Computed values

lanthanum aluminum hydride LaAlH6 (R-3m, No. 166)
functional: HSE06
cell volume (hexagonal axes, 24 atoms): 230.2 Å³